Computed values

Within PBE+D3(BJ), MoO₃ (No. 40) is found to have a volume of the unit cell (16 atoms) of 248.5 Å³.